Simulation summary

## NaCu3ZrSe2S2 in Cmm2
HSE06 hybrid DFT results
calculated band gap: 2.60 eV

## NiPd<sub>3</sub>Se<sub>8</sub> in C2/m, #12
r2SCAN+rVV10 results
elastic constant (C11): 57.4 GPa
elastic constant (C12): 39.7 GPa
elastic constant (C13): 38.7 GPa
elastic constant (C22): 157 GPa
elastic constant (C23): 58.6 GPa
elastic constant (C33): 156 GPa

## cubic Li (100) grown on cubic Pb (100)
r2SCAN+rVV10 results
work of separation: 1.43 J/m²
shortest distance across: 3.00 Å
contact potential: -0.888 eV

## As<sub>2</sub>Ga<sub>2</sub>Sr in P2/m, #10, C<sub>As</sub> defect, 2n site at (0.24, 0.5, 0.02), growth conditions most favorable to the defect
r2SCAN with HSE06 band edges results
formation energy with Fermi level at valence band top (charge 0): 2.17 eV
formation energy with Fermi level at valence band top (charge -1): 2.19 eV

## Ru<sub>2</sub>SiTi in P4/mmm, #123
r2SCAN meta-GGA results
formation energy: -0.89 eV per atom

## Ag<sub>2</sub>Fr<sub>2</sub>Se<sub>4</sub>Zr in C222, #21
r2SCAN + SOC results
valence spin splitting: 18 meV
valence spin splitting coefficient α: 0.11 eV Å
conduction spin splitting: 0.00 meV

## AsSe<sub>2</sub> in C2/m, #12
r2SCAN+rVV10 results
electron mass within layers: 0.23 m_e
electron density of states mass: 0.80 m_e
effective density of conduction states at 300 K: 1.8e+19 per cm³
distance to the next conduction band: 0.07 eV
hole mass: 0.27 m_e
hole mass within layers: 0.18 m_e

## GaLaNi<sub>3</sub>Pd in P2/m, #10
r2SCAN meta-GGA results
field gradient Vzz (La): 8.94 ×10²¹ V/m²
field gradient's asymmetry (La): 0.29
quadrupole coupling size (La): 44.5 MHz
highest NQR line (La): 9.46 MHz
field gradient Vzz (Pd): -11.1 ×10²¹ V/m²
field gradient's asymmetry (Pd): 0.79

## praseodymium indate perovskite, Zr<sub>Pr</sub> defect
r2SCAN with HSE06 band edges results
remark: 4f levels left out
transition level above valence band (+1/0): 4.19 eV
transition level below conduction band (+1/0): 0.01 eV

## Ge<sub>3</sub>La<sub>4</sub>Sn in Cm, #8
r2SCAN meta-GGA results
lattice constant a: 9.405 Å
lattice constant b: 8.412 Å
lattice constant c: 6.216 Å
density: 6.513 g/cm³
mean distance to the nearest neighbour: 2.976 Å
β of the conventional cell: 112.3 °

## Fe<sub>2</sub>O<sub>7</sub>V<sub>2</sub> in C2/m, #12
r2SCAN+U results
mean electron effective mass: 4.40 electron masses

## GaSnSbSe5 in C2/m
r2SCAN+rVV10 results
volume: 28.5 Å³ per atom

## Wadsley–Roth Nb<sub>9</sub>O<sub>25</sub>V, (100) face, terminated by half a plane of O, with NbO<sub>2</sub> beneath
r2SCAN meta-GGA results
outer atoms move out from slab middle (O): -0.04 Å

## Ga<sub>2</sub>Mg<sub>2</sub>Se<sub>5</sub> in P-3m1, #164
r2SCAN+rVV10 results
formation energy: -1.04 eV per atom

## Ni3TeO6 in P21/c
r2SCAN+U results
shear modulus: 86.9 GPa
Young's modulus: 221 GPa
Poisson ratio: 0.27
density: 6.42 g/cm³
hydrostatic bulk modulus: 155 GPa
universal anisotropy index: 0.20

## TiFeAl in Cmcm
r2SCAN meta-GGA results
Curie temperature: 732 K
mean field temperature: 1070 K
Curie Weiss temperature: 1070 K
magnon bandwidth: 759 meV

## Au<sub>3</sub>LaTe<sub>3</sub> in R-3, #148
r2SCAN+rVV10 results
electrons per atom (filled shells, La 5d): 2.0
band centre from the Fermi level (filled shells, La 5d): -3.33 eV
electrons per atom (filled shells, La 4f): 0.2
band centre from the Fermi level (filled shells, La 4f): -1.94 eV
electrons per atom (filled shells, Au 5d): 9.7
band centre from the Fermi level (filled shells, Au 5d): -4.48 eV

## Al<sub>2</sub>Ba<sub>3</sub>Pd<sub>6</sub> in Im-3m, #229
r2SCAN meta-GGA results
field gradient Vzz (Ba): 16.1 ×10²¹ V/m²
field gradient's asymmetry (Ba): 0.00
quadrupole coupling size (Ba): 92.2 MHz
highest NQR line (Ba): 46.1 MHz
field gradient Vzz (Pd): 12.2 ×10²¹ V/m²
field gradient's asymmetry (Pd): 0.29

## Bi3InS6 in R3m
r2SCAN + SOC results
remark: The undoped crystal's own electrons and holes change the coefficient by 10 μV/K or more up to 10¹⁸ per cm³ at 600 K and up to 10¹⁹ at 900 K, and the second set's often at heavier doping and lower temperature too. Those values, of which some even have their sign reversed, hang on the gap, and on giving electrons and holes the same relaxation time. r2SCAN usually makes a gap too narrow. HSE06 gives these bands a gap of 0.81 eV
undoped Seebeck coefficient with scattering by density of states (300 K): -829 μV/K
undoped Seebeck coefficient with scattering by density of states (600 K): -500 μV/K
undoped Seebeck coefficient with scattering by density of states (900 K): -361 μV/K

## C<sub>3</sub>NTi<sub>4</sub> in R-3m, #166
r2SCAN meta-GGA results
plasma energy: 4.4 eV
root mean square Fermi speed: 0.67 ×10⁶ m/s
coupling weighted logarithmic mean phonon energy: 46 meV
coupling weighted root mean square phonon energy: 55 meV
lambda times mean square phonon energy: 770 meV²
phonon energy below which half of lambda lies: 46 meV

## Cu<sub>2</sub>InLuTe<sub>4</sub> in P2/m, #10
PET-OMat-S (machine-learned potential) results
remark: without LO-TO splitting
highest zone-center phonon frequency: 168 cm⁻¹

## MnRhIr4 in C2/m
r2SCAN meta-GGA results
largest spin moment within a sphere: 3.52 μB

## I<sub>6</sub>SnTlV in P312, #149
HSE06 hybrid DFT results
sizes of the largest moments within atomic spheres (V): 2.59 μB
sizes of the largest moments within atomic spheres (Sn): 0.16 μB

## Br<sub>2</sub>CdI<sub>2</sub>In<sub>2</sub> in C2/m, #12
r2SCAN+rVV10 results
energy above hull: 46 meV/atom
cohesive energy: 2.49 eV/atom
density: 5.12 g/cm³
formation energy with spin-orbit coupling: -0.690 eV/atom